DFT results

monoclinic Ca2PtScO6 (P2_1/c, monoclinic) by r2SCAN → elastic constant (C46) -0.9 GPa